formula, symmetry, functional, Sommerfeld parameter γ [mJ/(mol K²)]
La4NiPdN4, #65, PBEsol+DMFT, 0.71
CoNiPd2, #187, PBEsol+DMFT, 127.44